Calculated properties

1. rhombohedral MgSrS$_2$O$_8$ (space group #148): PET-MAD-S 1.6+D3(BJ) (machine-learned potential) G$_H$ 43.57 GPa, modulus of elasticity (Hill average) 108.1 GPa, stiffness matrix element C11 142.1 GPa, stiffness matrix element C12 45.35 GPa, stiffness matrix element C13 43.14 GPa, stiffness matrix element C33 90.70 GPa
2. monoclinic TlK$_2$CsCl$_4$ (space group #10): MACE-MPA-0 (machine-learned potential) G$_H$ 8.62 GPa, modulus of elasticity (Hill average) 22.19 GPa, Poisson's ratio (Voigt–Reuss–Hill average) 0.288, longitudinal sound velocity v$_l$ (polycrystalline) 2.998 km s⁻¹, transverse wave speed c$_T$ in a polycrystalline solid 1.637 km s⁻¹, Debye temperature derived from elastic moduli 164.7 K
3. hexagonal W$_3$Se$_4$ (space group #176), on the lattice of Nb3Se4: DFT-PBEsol G$_H$ 26.75 GPa, modulus of elasticity (Hill average) 68.69 GPa, stiffness matrix element C11 66.38 GPa, stiffness matrix element C12 41.12 GPa, stiffness matrix element C13 37.85 GPa, stiffness matrix element C33 124.9 GPa
4. triclinic C$_6$H$_{10}$Cl$_4$N$_4$Pd (space group #2): rVV10 G$_H$ 6.04 GPa, modulus of elasticity (Hill average) 15.95 GPa, Poisson's ratio (Voigt–Reuss–Hill average) 0.320
5. rhombohedral Cu$_3$K$_2$RbP$_2$ (space group #166): MACE-MPA-0 (machine-learned potential) G$_H$ 10.41 GPa, modulus of elasticity (Hill average) 26.83 GPa, stiffness matrix element C11 34.02 GPa, stiffness matrix element C12 9.69 GPa, stiffness matrix element C13 16.11 GPa, stiffness matrix element C33 42.45 GPa